Calculated properties

With r2SCAN meta-GGA, we obtain for rock-salt TaC a conventional cell volume of 89.02 Å³, a number of atoms in the cell of 8 and a volume per atom of 11.13 Å³.